DFT results

Within r²SCAN-L, TlZr5 (Amm2, #38) (remark: doubtful: it includes the strain energy of another functional's geometry) is found to have a relative energy vs. the Cmmm polymorph of 51.13 meV per atom.